When conduction electrons in ordered Hg<sub>0.5</sub>Cd<sub>0.5</sub>O in No. 166 is calculated with r²SCAN + SOC (remark: The undoped crystal's own electrons and holes change the coefficient by 10 μV/K or more up to 10¹⁸ per cm³ at 900 K, and the second set's often at heavier doping and lower temperature too. Those values hang on the gap, and on giving electrons and holes the same relaxation time. r2SCAN usually makes a gap too narrow. HSE06 gives these bands a gap of 1.96 eV), the Seebeck coefficient S at room temperature and doping concentration 1e+18 cm⁻³ is -364 μV K⁻¹, the Seebeck coefficient S at room temperature and doping concentration 1e+19 cm⁻³ is -177 μV K⁻¹ and the Seebeck coefficient S at room temperature and doping concentration 1e+20 cm⁻³ is -52 μV K⁻¹. We ran r²SCAN + SOC on conduction electrons in β-Al<sub>2</sub>Ca<sub>3</sub>N<sub>4</sub> and found that its Seebeck coefficient S at room temperature and doping concentration 1e+18 cm⁻³ is -537 μV K⁻¹, its Seebeck coefficient S at room temperature and doping concentration 1e+19 cm⁻³ is -340 μV K⁻¹, its Seebeck coefficient S at room temperature and doping concentration 1e+20 cm⁻³ is -155 μV K⁻¹ and its Seebeck coefficient S at room temperature and doping concentration 1e+21 cm⁻³ is -40 μV K⁻¹. We ran HSE06 + SOC on conduction electrons in Ba<sub>5</sub>OSe<sub>4</sub> in No. 79 and found that its Seebeck coefficient S at room temperature and doping concentration 1e+18 cm⁻³ is -495 μV K⁻¹, its Seebeck coefficient S at room temperature and doping concentration 1e+19 cm⁻³ is -305 μV K⁻¹, its Seebeck coefficient S at room temperature and doping concentration 1e+20 cm⁻³ is -145 μV K⁻¹ and its Seebeck coefficient S at room temperature and doping concentration 1e+21 cm⁻³ is -32 μV K⁻¹. When positive charge carriers (holes) in PdMgF<sub>6</sub> in No. 163 is calculated with HSE06 + SOC (remark: The holes are so heavy that they may hop rather than move in bands, which the calculation assumes), the Seebeck coefficient S at room temperature and doping concentration 1e+18 cm⁻³ is 783 μV K⁻¹, the Seebeck coefficient S at room temperature and doping concentration 1e+19 cm⁻³ is 585 μV K⁻¹, the Seebeck coefficient S at room temperature and doping concentration 1e+20 cm⁻³ is 386 μV K⁻¹ and the Seebeck coefficient S at room temperature and doping concentration 1e+21 cm⁻³ is 189 μV K⁻¹. We ran HSE06 + SOC on conduction electrons in SrLiSb in No. 62 and found that its Seebeck coefficient S at room temperature and doping concentration 1e+18 cm⁻³ is -430 μV K⁻¹, its Seebeck coefficient S at room temperature and doping concentration 1e+19 cm⁻³ is -239 μV K⁻¹, its Seebeck coefficient S at room temperature and doping concentration 1e+20 cm⁻³ is -106 μV K⁻¹ and its Seebeck coefficient S at room temperature and doping concentration 1e+21 cm⁻³ is -38 μV K⁻¹. When positive charge carriers (holes) in Ba<sub>2</sub>Si<sub>5</sub>N<sub>8</sub> in No. 31 is calculated with r²SCAN + SOC, the Seebeck coefficient S at room temperature and doping concentration 1e+18 cm⁻³ is 693 μV K⁻¹, the Seebeck coefficient S at room temperature and doping concentration 1e+19 cm⁻³ is 495 μV K⁻¹, the Seebeck coefficient S at room temperature and doping concentration 1e+20 cm⁻³ is 298 μV K⁻¹ and the Seebeck coefficient S at room temperature and doping concentration 1e+21 cm⁻³ is 107 μV K⁻¹. We ran HSE06 + SOC on conduction electrons in rutile lead dioxide and found that its Seebeck coefficient S at room temperature and doping concentration 1e+18 cm⁻³ is -72 μV K⁻¹, its Seebeck coefficient S at room temperature and doping concentration 1e+19 cm⁻³ is -83 μV K⁻¹ and its Seebeck coefficient S at room temperature and doping concentration 1e+20 cm⁻³ is -22 μV K⁻¹. When positive charge carriers (holes) in CaSi<sub>7</sub>N<sub>10</sub> in No. 7 is calculated with HSE06 + SOC, the Seebeck coefficient S at room temperature and doping concentration 1e+18 cm⁻³ is 680 μV K⁻¹, the Seebeck coefficient S at room temperature and doping concentration 1e+19 cm⁻³ is 482 μV K⁻¹, the Seebeck coefficient S at room temperature and doping concentration 1e+20 cm⁻³ is 286 μV K⁻¹ and the Seebeck coefficient S at room temperature and doping concentration 1e+21 cm⁻³ is 108 μV K⁻¹. When positive charge carriers (holes) in CdBeSi<sub>2</sub>As<sub>4</sub> in No. 82 is calculated with r²SCAN + SOC, the Seebeck coefficient S at room temperature and doping concentration 1e+18 cm⁻³ is 405 μV K⁻¹, the Seebeck coefficient S at room temperature and doping concentration 1e+19 cm⁻³ is 235 μV K⁻¹, the Seebeck coefficient S at room temperature and doping concentration 1e+20 cm⁻³ is 121 μV K⁻¹ and the Seebeck coefficient S at room temperature and doping concentration 1e+21 cm⁻³ is 55 μV K⁻¹. We ran r²SCAN + SOC on electrons in B2 RhAl in Pm-3m (remark: The undoped crystal's own electrons and holes change the coefficient by 10 μV/K or more up to 10²¹ per cm³ at 300 K, up to 10²¹ at 600 K and up to 10²¹ at 900 K, and the second set's often at heavier doping and lower temperature too. Those values hang on the overlap, and on giving electrons and holes the same relaxation time. HSE06 gives these bands no gap) and found that its Seebeck coefficient S at room temperature and doping concentration 1e+18 cm⁻³ is -3 μV K⁻¹, its Seebeck coefficient S at room temperature and doping concentration 1e+19 cm⁻³ is -3 μV K⁻¹, its Seebeck coefficient S at room temperature and doping concentration 1e+20 cm⁻³ is -3 μV K⁻¹ and its Seebeck coefficient S at room temperature and doping concentration 1e+21 cm⁻³ is -4 μV K⁻¹. We ran r²SCAN + SOC on conduction electrons in double perovskite NbLa<sub>2</sub>LiO<sub>6</sub> and found that its Seebeck coefficient S at room temperature and doping concentration 1e+18 cm⁻³ is -628 μV K⁻¹, its Seebeck coefficient S at room temperature and doping concentration 1e+19 cm⁻³ is -430 μV K⁻¹, its Seebeck coefficient S at room temperature and doping concentration 1e+20 cm⁻³ is -241 μV K⁻¹ and its Seebeck coefficient S at room temperature and doping concentration 1e+21 cm⁻³ is -102 μV K⁻¹. We ran HSE06 + SOC on holes in Cs4CdSb2Cl12 in R-3m and found that its Seebeck coefficient S at room temperature and doping concentration 1e+18 cm⁻³ is 645 μV K⁻¹, its Seebeck coefficient S at room temperature and doping concentration 1e+19 cm⁻³ is 447 μV K⁻¹, its Seebeck coefficient S at room temperature and doping concentration 1e+20 cm⁻³ is 250 μV K⁻¹ and its Seebeck coefficient S at room temperature and doping concentration 1e+21 cm⁻³ is 55 μV K⁻¹. When positive charge carriers (holes) in zeta-vanadium pentoxide is calculated with HSE06 + SOC (remark: The holes are so heavy that they may hop rather than move in bands, which the calculation assumes), the Seebeck coefficient S at room temperature and doping concentration 1e+18 cm⁻³ is 719 μV K⁻¹, the Seebeck coefficient S at room temperature and doping concentration 1e+19 cm⁻³ is 521 μV K⁻¹, the Seebeck coefficient S at room temperature and doping concentration 1e+20 cm⁻³ is 321 μV K⁻¹ and the Seebeck coefficient S at room temperature and doping concentration 1e+21 cm⁻³ is 112 μV K⁻¹. We ran r²SCAN + SOC on electrons in CuVO4 in Imma (remark: The undoped crystal's own electrons and holes change the coefficient by 10 μV/K or more up to 10²⁰ per cm³ at 600 K and up to 10²⁰ at 900 K, and the second set's often at heavier doping and lower temperature too. Those values, of which some even have their sign reversed, hang on the gap, and on giving electrons and holes the same relaxation time. r2SCAN usually makes a gap too narrow. HSE06 gives these bands a gap of 1.88 eV) and found that its Seebeck coefficient S at room temperature and doping concentration 1e+18 cm⁻³ is -750 μV K⁻¹, its Seebeck coefficient S at room temperature and doping concentration 1e+19 cm⁻³ is -558 μV K⁻¹, its Seebeck coefficient S at room temperature and doping concentration 1e+20 cm⁻³ is -359 μV K⁻¹ and its Seebeck coefficient S at room temperature and doping concentration 1e+21 cm⁻³ is -160 μV K⁻¹. We ran r²SCAN + SOC on conduction electrons in Sr<sub>2</sub>MgMoO<sub>6</sub> (strontium magnesium molybdate) in No. 87 and found that its Seebeck coefficient S at room temperature and doping concentration 1e+18 cm⁻³ is -633 μV K⁻¹, its Seebeck coefficient S at room temperature and doping concentration 1e+19 cm⁻³ is -436 μV K⁻¹, its Seebeck coefficient S at room temperature and doping concentration 1e+20 cm⁻³ is -246 μV K⁻¹ and its Seebeck coefficient S at room temperature and doping concentration 1e+21 cm⁻³ is -99 μV K⁻¹. When positive charge carriers (holes) in Mg<sub>5</sub>CaSe<sub>6</sub> in No. 12 is calculated with r²SCAN + SOC, the Seebeck coefficient S at room temperature and doping concentration 1e+18 cm⁻³ is 539 μV K⁻¹, the Seebeck coefficient S at room temperature and doping concentration 1e+19 cm⁻³ is 343 μV K⁻¹, the Seebeck coefficient S at room temperature and doping concentration 1e+20 cm⁻³ is 163 μV K⁻¹ and the Seebeck coefficient S at room temperature and doping concentration 1e+21 cm⁻³ is 51 μV K⁻¹.